Simulation summary

In2 S1 Se5 [P1, triclinic], +2% [001] uniaxial strain by r2SCAN+D3(BJ) -> maximum distance from In to its first-shell neighbors 2.661 Å, average strain perpendicular to the loading direction -0.485 %